CuAl4 (R-3m)
functional: optPBE-vdW
unit cell volume (hexagonal axes, Z = 3): 234.4 Å³

ZrGeO$_{4}$ (zirconium germanate) (P$\bar{4}$m2, #115)
functional: GGA-PBE
unit cell volume (Z = 1): 66.16 Å³

SnSb$_{3}$ (R$\bar{3}$m, #166)
functional: PET-MAD-S 1.6 (machine-learned potential)
unit cell volume (hexagonal axes): 741.6 Å³
number of formula units Z: 6

In$_{3}$Pd$_{2}$Mg$_{2}$ (C2/m, #12)
functional: GGA-PBEsol
unit cell volume (Z = 2): 279.6 Å³

InThLa$_{6}$ (Fm$\bar{3}$m, #225)
functional: r2SCAN+rVV10
unit cell volume (32 atoms): 1049 Å³
volume per atom: 32.79 Å³

Al$_{12}$Ru$_{4}$Ce$_{3}$ (P6$_{3}$/mmc, #194)
functional: r²SCAN
unit cell volume: 647.9 Å³
number of formula units Z: 2
volume per atom: 17.05 Å³

BiSbOS$_{2}$ (P4/nmm, #129)
functional: LDA
unit cell volume: 200.5 Å³
number of formula units Z: 2

AlBN$_{2}$ (Cm, #8)
functional: LDA
unit cell volume (16 atoms): 134.8 Å³

RuCo (P6$_{3}$/mmc, #194)
functional: BLYP
unit cell volume: 52.24 Å³
number of formula units Z: 2
volume per atom: 13.06 Å³

Al$_{3}$Ag$_{2}$ (I4/mmm, #139)
functional: HSE
unit cell volume (Z = 2): 171.0 Å³
volume per atom: 17.10 Å³

InZn$_{2}$Zr$_{2}$ (Cmmm, #65)
functional: r²SCAN
unit cell volume (Z = 2): 188.8 Å³

MnNa$_{3}$Br$_{6}$ (C2/c, #15)
functional: r2SCAN+U+rVV10
unit cell volume (Z = 4): 1132 Å³